Simulation summary

According to r2SCAN, Ca3Y2ScSe6 [#12] has a Sc–Se nearest-neighbor distance of 2.81 Å, an Y–Se nearest-neighbor distance of 2.86 Å and a Ca–Se nearest-neighbor distance of 2.90 Å. According to r2SCAN, Mg2IrSi [#194] has a plasma energy ħω_p of 5.19 eV, an RMS Fermi velocity of 10.1 ×10⁵ m/s, a λ × ρ_0 of 19.0 ×10⁻¹⁶ Ω m², a min. plasma freq. of 0.97 eV, a maximum Drude plasma frequency of 6.32 eV and a figure of merit ρλ along the optimal transport axis of 12.9 ×10⁻¹⁶ Ω m². At the r2SCAN level, LaPt4Si12 [#204] shows a Si 3p orbital occupancy per atom of 2.7 and a centroid of the occupied Si 3p PDOS (E_F = 0) of -3.47 eV. At the r2SCAN level, NiCuAuIn [#216] shows a DOS at E_F with SOC of 0.39 per eV per atom. At the r2SCAN + SOC level, mobile electrons in SrTiO3 (strontium titanate) [#74] shows a S (900 K, doping 1e+18 cm⁻³) of -762 μV K⁻¹, a S (900 K, doping 1e+19 cm⁻³) of -563 μV K⁻¹, a S (900 K, doping 1e+20 cm⁻³) of -366 μV K⁻¹ and a S (900 K, doping 1e+21 cm⁻³) of -176 μV K⁻¹. According to HSEsol, Ti2C (dititanium carbide) [#60] (remark: doubtful: it includes the strain energy of another functional's geometry) has a total energy with respect to the Fd-3m structure of 71.78 meV atom⁻¹. According to vdW-DF, LaZn4 [#63] (under +3.6% shear between [001] and [100]) has a density of electronic states g(E) within roughly 0.2 eV on either side of the Fermi level of 0.631 states/eV per atom. According to r2SCAN, Ta3SiN4 [#221] has a plasma energy ħω_p of 8.95 eV, an RMS Fermi velocity of 9.60 ×10⁵ m/s and a λ × ρ_0 of 6.04 ×10⁻¹⁶ Ω m². At the r2SCAN level, Cu2TiGa [#225] shows an incompressibility of 151 GPa. According to r2SCAN+rVV10, Pm-3m ScPt3(111) on Pm-3m ScRh3(111) has a separation work of 4.63 J m-2, a minimum atom–atom distance between film and substrate of 2.76 Å and a Φ(ScPt3) − Φ(ScRh3) of 0.65 eV. At the r2SCAN level, Y2MgRh5Ge2 [#127] shows an atomic volume of 17.0 A^3/atom. According to r2SCAN+rVV10, CaHgSi [#216] has a crystal density of 6.23 g/cc, a ΔE vs. competing phases of 161 meV atom⁻¹ and an atomization energy per atom of 2.93 eV/atom. According to r2SCAN, Fe4NiRh [C2/m] has a Fe 3d orbital occupancy per atom of 6.6, a centroid of the occupied Fe 3d PDOS (E_F = 0) of -3.17 eV, a Ni 3d orbital occupancy per atom of 8.8, a centroid of the occupied Ni 3d PDOS (E_F = 0) of -2.71 eV, a Rh 4d orbital occupancy per atom of 8.4 and a centroid of the occupied Rh 4d PDOS (E_F = 0) of -3.30 eV. At the r2SCAN level, ZnTi5N6 [C2/m] shows a shear modulus of 178 GPa, an elastic modulus of 441 GPa, a transverse contraction ratio of 0.24, a crystal density of 5.64 g/cc, a modulus of hydrostatic compression of 279 GPa and a universal elastic anisotropy index of 0.01. According to PET-OMat-S+D3(BJ) (machine-learned potential), PbGe3O8 [#12] (uniaxial ε_[010] = +1.6%, ε_⊥ = 0) has a strain energy per atom of 3.303 meV atom⁻¹ and a σ (uniaxial, tension positive) of 6.105 GPa. At the r2SCAN+rVV10 level, Rb3InP2 [P-1] shows an E(VB) − E(VB−1) of 0.05 eV. According to r2SCAN+D3(BJ), Xe (xenon) [#194] has an incompressibility of 3 GPa. In the lab, it shows a bulk modulus of 4.3 GPa (hcp). At the r2SCAN level, Y2PdAl [P4/mmm] shows an elastic stiffness constant C11 of 118 GPa, an elastic stiffness constant C12 of 58.7 GPa, an elastic stiffness constant C13 of 66.3 GPa, an elastic stiffness constant C33 of 82.7 GPa, an elastic stiffness constant C44 of 40.7 GPa and an elastic stiffness constant C66 of 51.0 GPa. According to r2SCAN, ZrTiCl4F2 [#139] has an enthalpy of formation of -2.51 eV/atom. According to PET-MAD-S 1.6 (machine-learned potential), KCa2InCl6 [#146] has an enthalpy of formation of -2.30 eV/atom. According to HSE06, Pt4AgTi4Cu [#25] has an enthalpy of formation of -0.68 eV/atom. At the HSE06 level, BaAgP [#194] shows a calculated min. direct gap of 1.18 eV and a calculated band gap with SOC of 0.73 eV. According to r2SCAN, Pd3Ge [#71] has an imaginary part of the interband dielectric function at 0.5 eV of 44, an imaginary part of the interband dielectric function at 0.75 eV of 21, an imaginary part of the interband dielectric function at 1 eV of 27, an imaginary part of the interband dielectric function at 1.25 eV of 27, an imaginary part of the interband dielectric function at 1.5 eV of 22 and an imaginary part of the interband dielectric function at 2 eV of 12. At the MS-B86bl level, Au7Zn [#225] shows a density of electronic states g(E) within roughly 0.4 eV on either side of the Fermi level of 0.311 states/eV per atom.